Simulation summary

Compound	Symmetry	Case	Theory	Result	expt.
CdLi2O4Si	Pmn21	-	r2SCAN	density 4.15 g/cm^3; ΔE vs. competing phases -26 meV atom⁻¹; cohesive energy 4.92 eV atom⁻¹	-
RbAuBr4 (rubidium gold bromide)	P21/c	-	PBEsol	density 5.02 g/cm^3	RbAuBr4 (phase not stated): density 4.92 g/cm³ (pycnometry)
CoF4 (cobalt fluoride)	Cccm	-	r2SCAN+U	density 3.18 g/cm^3	-
TlAuSe3	C2/c	-	vdW-DF3-opt2	density 7.90 g/cm^3; ΔE vs. competing phases 29 meV atom⁻¹	-
intermetallic K2HgPb	Cmcm	-	r2SCAN	density 5.23 g/cm^3; ΔE vs. competing phases 7 meV atom⁻¹; cohesive energy 1.55 eV atom⁻¹	-
RbNbTe2 (rubidium niobium telluride)	P63/mmc	-	PBE	density 6.01 g/cm^3; ΔE vs. competing phases 57 meV atom⁻¹; cohesive energy 3.76 eV atom⁻¹	-
Ba2FeAlO6	P63mc	-	r2SCAN+U	density 5.99 g/cm^3; ΔE vs. competing phases 61 meV atom⁻¹	-
NaTlHg2F6 (sodium thallium mercury fluoride)	R3	-	r2SCAN+rVV10	density 8.67 g/cm^3; cohesive energy 2.98 eV atom⁻¹	-
HI2Sc	Immm	-	r2SCAN+rVV10	density 4.30 g/cm^3; ΔE vs. competing phases 120 meV atom⁻¹; cohesive energy 3.39 eV atom⁻¹	-
Rb2AgBr3 (rubidium silver bromide)	Pnma	-	r2SCAN+rVV10	density 4.24 g/cm^3; ΔE vs. competing phases -11 meV atom⁻¹; cohesive energy 3.03 eV atom⁻¹	-
AlGd2Ge2H	P4/mbm	-	r2SCAN	density 7.46 g/cm^3; cohesive energy 4.24 eV atom⁻¹; Fermi-level density of states 0.302 per eV per atom	-
Cs3GaF6 (cesium gallium fluoride)	I4/m	-	r2SCAN	density 4.68 g/cm^3; ΔE vs. competing phases 10 meV atom⁻¹; cohesive energy 4.06 eV atom⁻¹	-
La2MgPtGe2 (lanthanum magnesium platinum germanide)	P3m1	-	PBE	density 7.29 g/cm^3; ΔE vs. competing phases 32 meV atom⁻¹; cohesive energy 4.68 eV atom⁻¹; Fermi-level density of states 0.13 per eV per atom	-
PdSnBr6 (palladium tin bromide)	R3	-	rev-vdW-DF2	density 4.80 g/cm^3; ΔE vs. competing phases 82 meV atom⁻¹	-
ClF2OPa	Pnma	-	r2SCAN+rVV10	density 6.64 g/cm^3; cohesive energy 6.13 eV atom⁻¹	-
intermetallic Zr3Pd4Bi4	Amm2	-	r2SCAN+rVV10	density 9.66 g/cm^3; ΔE vs. competing phases 4 meV atom⁻¹; cohesive energy 4.76 eV atom⁻¹	-
HK3OS4W	Pmn21	-	r2SCAN+rVV10	density 3.06 g/cm^3; ΔE vs. competing phases -24 meV atom⁻¹; cohesive energy 4.18 eV atom⁻¹	-
Ni7Rh8Al	P-42m	-	r2SCAN	density 10.47 g/cm^3; ΔE vs. competing phases 55 meV atom⁻¹; cohesive energy 5.07 eV atom⁻¹; Fermi-level density of states 1.22 per eV per atom	-
BaO6Te2	Cmcm	-	PBE	density 5.86 g/cm^3; ΔE vs. competing phases 8 meV atom⁻¹; cohesive energy 4.33 eV atom⁻¹	-
U2AsP	C2/c	-	r2SCAN	density 9.88 g/cm^3; ΔE vs. competing phases 13 meV atom⁻¹; cohesive energy 5.56 eV atom⁻¹; Fermi-level density of states 0.64 per eV per atom	-
PbY2I2	P-3m1	-	r2SCAN+rVV10	density 5.96 g/cm^3; ΔE vs. competing phases -28 meV atom⁻¹; cohesive energy 4.19 eV atom⁻¹	-
ClEu2P2Sc	P-3m1	-	r2SCAN	density 5.17 g/cm^3; ΔE vs. competing phases 38 meV atom⁻¹; cohesive energy 4.57 eV atom⁻¹; Fermi-level density of states 0.44 per eV per atom	-
NbReO6 (niobium rhenium oxide)	R3	-	r2SCAN	density 5.70 g/cm^3; ΔE vs. competing phases 12 meV atom⁻¹; cohesive energy 6.05 eV atom⁻¹	-
SrAuGe	P-6m2	no spin	r2SCAN	density 7.86 g/cm^3; cohesive energy 3.78 eV atom⁻¹; Fermi-level density of states 0.48 per eV per atom	-
CoZnGe2 (cobalt zinc germanide)	P42/mnm	-	r2SCAN	density 7.19 g/cm^3; ΔE vs. competing phases 170 meV atom⁻¹; cohesive energy 3.38 eV atom⁻¹; Fermi-level density of states 0.28 per eV per atom	-
NaMnCrF6 (sodium manganese chromium fluoride)	P-31c	-	PBE	density 3.55 g/cm^3; ΔE vs. competing phases 33 meV atom⁻¹; cohesive energy 4.37 eV atom⁻¹	NaMnCrF6 (P321): density 3.52 g/cm³ (single crystal)
Ba4MgO5 (barium magnesium oxide)	P4/nmm	-	r2SCAN	density 5.76 g/cm^3; ΔE vs. competing phases 15 meV atom⁻¹; cohesive energy 5.19 eV atom⁻¹	-
Rh3Ga5Ge2 (rhodium gallium germanide)	I-43m	-	r2SCAN	density 8.15 g/cm^3; ΔE vs. competing phases 48 meV atom⁻¹; cohesive energy 4.29 eV atom⁻¹; Fermi-level density of states 0.39 per eV per atom	-
BrO3Rb	R3m	-	r2SCAN+rVV10	density 4.12 g/cm^3; ΔE vs. competing phases 100 meV atom⁻¹; cohesive energy 2.91 eV atom⁻¹	-
AsF4Na	C2	-	PBEsol	density 2.74 g/cm^3	-
Ho2Ir5B2	R-3m	-	PBE	density 16.06 g/cm^3; ΔE vs. competing phases -20 meV atom⁻¹; Fermi-level density of states 0.38 per eV per atom	-
HgIn2Sn2	P21/m	-	r2SCAN+rVV10	density 8.43 g/cm^3; ΔE vs. competing phases 62 meV atom⁻¹; cohesive energy 2.54 eV atom⁻¹; Fermi-level density of states 0.44 per eV per atom	-